Simulation summary

rhombohedral SrBa4O5 [No. 166]; the Bethe-Salpeter equation for an X-ray absorption spectrum (on r2SCAN's bands) (remark: at one of O's 3 sites); BSE absorption cross-section at the first O K-edge peak 1.84 Mb